Computed values

Crystal; Symmetry; Functional; Mean distance d_avg of the 7 nearest atoms from the V site [Å]
V2TiMoSi4; Pm; r²SCAN; 2.540